DFT results

* BaGaAlO4 [C2], negative charge carriers (e⁻): HSE06 + spin-orbit coupling thermoelectric power (TEP) at 900 K with doping of 1e+18 per cubic centimetre -525 μV/K, thermoelectric power (TEP) at 900 K with doping of 1e+19 per cubic centimetre -329 μV/K, thermoelectric power (TEP) at 900 K with doping of 1e+20 per cubic centimetre -148 μV/K
* C2H3KN8O2 [P-1], negative charge carriers (e⁻): HSE06 + spin-orbit coupling thermoelectric power (TEP) at 900 K with doping of 1e+18 per cubic centimetre -739 μV/K, thermoelectric power (TEP) at 900 K with doping of 1e+19 per cubic centimetre -540 μV/K, thermoelectric power (TEP) at 900 K with doping of 1e+20 per cubic centimetre -342 μV/K, thermoelectric power (TEP) at 900 K with doping of 1e+21 per cubic centimetre -143 μV/K
* orthorhombic lanthanum scandium oxide [Pnma], negative charge carriers (e⁻): HSE06 + spin-orbit coupling thermoelectric power (TEP) at 900 K with doping of 1e+18 per cubic centimetre -723 μV/K, thermoelectric power (TEP) at 900 K with doping of 1e+19 per cubic centimetre -525 μV/K, thermoelectric power (TEP) at 900 K with doping of 1e+20 per cubic centimetre -331 μV/K, thermoelectric power (TEP) at 900 K with doping of 1e+21 per cubic centimetre -162 μV/K
* Be2Si2AsP3 [C2], hole carriers: r2SCAN + spin-orbit coupling thermoelectric power (TEP) at 900 K with doping of 1e+18 per cubic centimetre 684 μV/K, thermoelectric power (TEP) at 900 K with doping of 1e+19 per cubic centimetre 488 μV/K, thermoelectric power (TEP) at 900 K with doping of 1e+20 per cubic centimetre 294 μV/K, thermoelectric power (TEP) at 900 K with doping of 1e+21 per cubic centimetre 123 μV/K
* SrSi2B2O8 [Pnma], electrons: r2SCAN + spin-orbit coupling thermoelectric power (TEP) at 900 K with doping of 1e+18 per cubic centimetre -554 μV/K, thermoelectric power (TEP) at 900 K with doping of 1e+19 per cubic centimetre -357 μV/K, thermoelectric power (TEP) at 900 K with doping of 1e+20 per cubic centimetre -172 μV/K
* Mg2Te3O8 [C2/c], hole carriers: r2SCAN + spin-orbit coupling thermoelectric power (TEP) at 900 K with doping of 1e+18 per cubic centimetre 771 μV/K, thermoelectric power (TEP) at 900 K with doping of 1e+19 per cubic centimetre 573 μV/K, thermoelectric power (TEP) at 900 K with doping of 1e+20 per cubic centimetre 375 μV/K, thermoelectric power (TEP) at 900 K with doping of 1e+21 per cubic centimetre 179 μV/K
* Ca3UO6 [R-3], holes: HSE06 + spin-orbit coupling thermoelectric power (TEP) at 900 K with doping of 1e+18 per cubic centimetre 776 μV/K, thermoelectric power (TEP) at 900 K with doping of 1e+19 per cubic centimetre 577 μV/K, thermoelectric power (TEP) at 900 K with doping of 1e+20 per cubic centimetre 379 μV/K, thermoelectric power (TEP) at 900 K with doping of 1e+21 per cubic centimetre 185 μV/K
* ZnTiTeO6 [P-31c], holes: HSE06 + spin-orbit coupling thermoelectric power (TEP) at 900 K with doping of 1e+18 per cubic centimetre 882 μV/K, thermoelectric power (TEP) at 900 K with doping of 1e+19 per cubic centimetre 683 μV/K, thermoelectric power (TEP) at 900 K with doping of 1e+20 per cubic centimetre 485 μV/K, thermoelectric power (TEP) at 900 K with doping of 1e+21 per cubic centimetre 286 μV/K
* Be2Ge2AsP3 [C2], electrons: HSE06 + spin-orbit coupling thermoelectric power (TEP) at 900 K with doping of 1e+18 per cubic centimetre -621 μV/K, thermoelectric power (TEP) at 900 K with doping of 1e+19 per cubic centimetre -424 μV/K, thermoelectric power (TEP) at 900 K with doping of 1e+20 per cubic centimetre -240 μV/K, thermoelectric power (TEP) at 900 K with doping of 1e+21 per cubic centimetre -110 μV/K
* AgAuTe [C2/m], hole carriers: r2SCAN + spin-orbit coupling (remark: The undoped crystal's own electrons and holes change the coefficient by 10 μV/K or more up to 10²¹ per cm³ at 300 K, up to 10²¹ at 600 K and up to 10²¹ at 900 K, and the second set's often at heavier doping and lower temperature too. Those values hang on the overlap, and on giving electrons and holes the same relaxation time. r2SCAN can close a real gap. HSE06 gives these bands no gap) thermoelectric power (TEP) at 900 K with doping of 1e+18 per cubic centimetre 19 μV/K, thermoelectric power (TEP) at 900 K with doping of 1e+19 per cubic centimetre 19 μV/K, thermoelectric power (TEP) at 900 K with doping of 1e+20 per cubic centimetre 22 μV/K, thermoelectric power (TEP) at 900 K with doping of 1e+21 per cubic centimetre 34 μV/K
* C6H8Cl2N2O2Zn [Pc], electrons: r2SCAN + spin-orbit coupling (remark: The electrons are so heavy that they may hop rather than move in bands, which the calculation assumes) thermoelectric power (TEP) at 900 K with doping of 1e+18 per cubic centimetre -781 μV/K, thermoelectric power (TEP) at 900 K with doping of 1e+19 per cubic centimetre -583 μV/K, thermoelectric power (TEP) at 900 K with doping of 1e+20 per cubic centimetre -384 μV/K, thermoelectric power (TEP) at 900 K with doping of 1e+21 per cubic centimetre -182 μV/K
* wurtzite InP [P63mc], holes: r2SCAN + spin-orbit coupling thermoelectric power (TEP) at 900 K with doping of 1e+18 per cubic centimetre 665 μV/K, thermoelectric power (TEP) at 900 K with doping of 1e+19 per cubic centimetre 470 μV/K, thermoelectric power (TEP) at 900 K with doping of 1e+20 per cubic centimetre 278 μV/K, thermoelectric power (TEP) at 900 K with doping of 1e+21 per cubic centimetre 118 μV/K